[r2SCAN] BaCu2Ga2Al (space group Cmcm): reflectance (450 nm) = 59 %, reflectance (550 nm) = 58 %, reflectance (633 nm) = 59 %, reflectance (650 nm) = 60 %
[HSE06+SOC] AgGa5Te8 (space group C2): undoped Seebeck coefficient (best conducting, 600 K) = -328 μV/K, undoped Seebeck coefficient (best conducting, 900 K) = -257 μV/K, undoped Seebeck coefficient (second, 300 K) = -407 μV/K, undoped Seebeck coefficient (second, 600 K) = -225 μV/K, undoped Seebeck coefficient (second, 900 K) = -164 μV/K
[r2SCAN+rVV10] trigonal RbNaZrBr6 (space group P-31c): mean Bader charge (Rb) = 0.86 e, mean Bader charge (Na) = 0.87 e, mean Bader charge (Zr) = 2.30 e, mean Bader charge (Br) = -0.67 e
[r2SCAN+U+rVV10] trigonal CsCr2Cl6 (space group P-31m): other spins edge below the valence band top = 2.84 eV, other spins edge above the conduction band bottom = 2.15 eV
[r2SCAN] triclinic CsHS2O7 (space group P-1) (remark: without LO-TO splitting): top optical phonon = 2804 cm⁻¹
[r2SCAN] rhombohedral PdNiF6 (space group R-3), parallel spins: net moment = 0.2 μB per atom [lab value: PdNiF6 (LiSbF6 type, R-3): saturation moment per atom = 0.177 μB (4.2 K, magnetization vs 1/H)]
[r2SCAN] tetragonal Zr10Rh9CuSn2Bi8 (space group P-4): net moment = 0.0 μB per atom
[r2SCAN] tetragonal TaNiIrPt (space group I-4m2): states at the Fermi level per eV per atom of its element (Ta 5d) = 0.46, states at the Fermi level per eV per atom of its element (Ni 3d) = 0.95, states at the Fermi level per eV per atom of its element (Ir 5d) = 0.54, states at the Fermi level per eV per atom of its element (Pt 5d) = 0.29
[r2SCAN+rVV10 with HSE06 band edges] tetragonal BeCdSn2As4 (space group I-4), Cd vacancy (V_{Cd}) (remark: further charges may be stable): transition level above valence band (+1/0) = 0.18 eV, transition level below conduction band (+1/0) = 0.65 eV, transition level above valence band (0/-2) = 0.23 eV, transition level below conduction band (0/-2) = 0.60 eV
[r2SCAN+rVV10] orthorhombic Ba3SiO (space group Imma) (remark: has imaginary modes): most imaginary phonon frequency = -24 cm-1
[HSE06] trigonal weberite Na2MnCrF7: computed band gap = 4.5 eV
[HSE06+SOC] MgBe2Se3 (space group Cc), holes: Seebeck coefficient at 300 K (doping 1e+18 per cm³) = 494 μV/K, Seebeck coefficient at 300 K (doping 1e+19 per cm³) = 303 μV/K, Seebeck coefficient at 300 K (doping 1e+20 per cm³) = 147 μV/K, Seebeck coefficient at 300 K (doping 1e+21 per cm³) = 50 μV/K
[r2SCAN+rVV10] amorphous 19.8GeO2–6Nb2O5–3.8La2O3–70.3TeO2 (mol%) (remark: a learned potential made the glass): density = 5.261 g/cm³, Young's modulus = 52.161 GPa, mean coordination of the cations = 4.633, mean bond length = 2.006 Å, formation energy = -1.610 eV/atom
[r2SCAN+D3(BJ)] monoclinic GaBr2I (space group C2/m): energy of formation = -1.0 eV per atom
[r2SCAN+rVV10 and r2SCAN] triclinic BaBi2F12 (space group P-1): strongest infrared line = 538 cm-1, strongest infrared line's intensity = 403 km/mol, total infrared intensity = 2413 km/mol, highest polar longitudinal frequency = 617 cm-1
[r2SCAN] VMnGa5 (space group Cmmm): plasma frequency = 2.42 eV, rms Fermi velocity = 3.75 ×10⁵ m/s, resistivity times mean free path = 34.6 ×10⁻¹⁶ Ω m², lowest plasma frequency = 2.22 eV, highest plasma frequency = 2.59 eV, resistivity times mean free path along best axis = 32.6 ×10⁻¹⁶ Ω m²
[r2SCAN] BaAg2SiS4 (space group I222): density = 4.56 g/cm³, energy above competing phases = -26 meV/atom, cohesive energy = 4.10 eV/atom
[r2SCAN+U] monoclinic Ni(VO)2(PO4)2 (space group P21/c): shear modulus = 61.1 GPa, Young's modulus = 155 GPa, Poisson ratio = 0.26, density = 3.75 g/cm³, hydrostatic bulk modulus = 103 GPa, universal anisotropy index = 0.60
[r2SCAN] monoclinic Sc7Zr5 (space group Cm): computed band gap = 0.0 eV
[r2SCAN+rVV10] Hf (0001) bonded to tetragonal zirconia-type HfO2 (001) (remark: this method failed a lab check: a work of adhesion's change between two substrates): work of separation = 2.37 J/m², work of adhesion (at most twice the metal's surface energy) = 2.37 J/m², contact angle = 84.6 degrees
[r2SCAN+U] monoclinic AgFe(SeO4)2 (space group C2/m): elastic constant (C46) = 8.9 GPa
[r2SCAN] rhombohedral Sr6CaSn(BO3)6 (space group R-3): mean Bader basin volume (Sr) = 16.5 Å³, mean Bader basin volume (Ca) = 11.7 Å³, mean Bader basin volume (Sn) = 9.7 Å³, mean Bader basin volume (B) = 1.5 Å³, mean Bader basin volume (O) = 15.1 Å³
[r2SCAN] Hf2Co5GaB2 (space group P4/mbm): shear modulus = 116 GPa, Young's modulus = 294 GPa, Poisson ratio = 0.27, density = 11 g/cm³, hydrostatic bulk modulus = 213 GPa, universal anisotropy index = 0.41
[WC] CsCl-type CaO, pressure: 2 GPa: hole mass (harmonic mean over directions) = 0.708 m_e